Calculated properties

Formula  Space group  Method  Remark  Result
HfBi12O20  R3, #146  r2SCAN meta-GGA  -  cell volume V (hexagonal axes) 1731 Å³; number of formula units Z 3
SnSi3Ge4  P-43m, #215  SOGGA11  -  unit cell volume 182.8 Å³; number of formula units Z 1
SbVO4  I-4m2  r2SCAN meta-GGA  not the ground state  cell volume 146.4 Å³; number of formula units Z 2; volume per atom 12.20 Å³
Zn2MgTe3  P3m1, #156  r2SCAN+rVV10  -  unit cell volume 178.8 Å³; number of formula units Z 1
ordered Al0.5Ga1.5Ge2O7  P1, #1  SevenNet-l3i5 (machine-learned potential)  -  conventional cell volume (22 atoms) 272.6 Å³
OsTiGe  Ima2, #46  r2SCAN meta-GGA  -  volume of the conventional unit cell (36 atoms) 538.6 Å³
Zn2CdBe3Se6  P3m1, #156  r2SCAN+D3(BJ)-ATM  -  volume of the unit cell (12 atoms) 246.8 Å³
NbNiSe3  C2/m, #12  r2SCAN+rVV10  -  conventional cell volume 415.2 Å³; number of atoms in the cell 20; volume per atom 20.76 Å³
Ga2Sb2S3Te3  R-3m  r2SCAN+D3(BJ)  -  unit cell volume (hexagonal axes) 740.0 Å³; number of formula units Z 3
MoZn2O4Br2  C2, #5  r2SCAN+D4  -  volume of the unit cell (18 atoms) 406.8 Å³
RuNiSi2  P21  DFT (PBEsol)  -  unit cell volume (Z = 2) 96.09 Å³
alpha-NbO2  I41/a  MACE-MPA-0 (machine-learned potential)  -  cell volume (Z = 32) 1174 Å³
Mg3SrSiN4  I4_1/a, #88  optB86b-vdW  -  conventional cell volume (Z = 16) 1812 Å³; volume per atom 12.58 Å³
Bi2Ca2SrBaS  Fmm2, #42  r2SCAN meta-GGA  -  cell volume 990.2 Å³; number of formula units Z 4; volume per atom 35.36 Å³
Cu2Y4S  C2/m, #12  r2SCAN meta-GGA  -  cell volume (14 atoms) 331.9 Å³
MnP-type IrSi  Pnma  rVV10  -  unit cell volume 118.5 Å³; number of atoms in the cell 8; volume per atom 14.81 Å³
ZnHg2Pb2Te5  I-4m2, #119  DFT (PBEsol)  -  cell volume 749.3 Å³; number of atoms in the cell 20; volume per atom 37.46 Å³
Cu6La2Sr2Ba2O13  Fmm2, #42  r2SCAN+U  -  unit cell volume 1431 Å³; number of atoms in the cell 100; volume per atom 14.31 Å³
AgBS2  I-42d, #122  DFT (PBEsol)  -  conventional cell volume (16 atoms) 250.6 Å³
ordered Cd0.4Hg0.4Zn0.2Se  R3m, #160  Stillinger-Weber (force field)  -  unit cell volume (hexagonal axes) 802.7 Å³; number of atoms in the cell 30
NiV3Hf2  R-3m, #166  r2SCAN+rVV10  -  cell volume V (hexagonal axes, 18 atoms) 276.6 Å³
zinc oxide  F-43m, #216  r2SCAN meta-GGA  -  unit cell volume (Z = 4) 94.94 Å³; volume per atom 11.87 Å³
InAu4Ba2Si3  P-4m2, #115  DFT-LDA  -  cell volume V (Z = 1) 212.8 Å³; volume per atom 21.28 Å³
GaFeLa2C  P4/mmm, #123  r2SCAN meta-GGA  -  unit cell volume 109.0 Å³; number of formula units Z 1; volume per atom 21.80 Å³
Au3La3AsP2H3  R3, #146  DFT (PBEsol)  -  volume of the conventional unit cell (hexagonal axes, Z = 3) 626.3 Å³
Ba2NaPI2  P-3m1, #164  r2SCAN+rVV10  -  cell volume (6 atoms) 226.1 Å³; volume per atom 37.69 Å³
Cu4NbMg  F-43m, #216  SevenNet-l3i5 (machine-learned potential)  -  volume of the conventional unit cell (Z = 4) 334.6 Å³
SrNaAs  P-62m, #189  r2SCAN meta-GGA  -  unit cell volume (9 atoms) 243.5 Å³
trititanium pentoxide  C2/m, #12  DFT (PBE)  -  volume of the conventional unit cell (Z = 4) 353.0 Å³
PbNiC  F-43m, #216  r2SCAN meta-GGA  -  unit-cell volume 185.8 Å³; number of atoms in the cell 12
Te2P2S  R-3m, #166  HSE06+D3  -  unit cell volume (hexagonal axes, 15 atoms) 338.6 Å³
Mo2CrMn  Fm-3m  SCAN+rVV10  -  unit cell volume (16 atoms) 211.2 Å³; volume per atom 13.20 Å³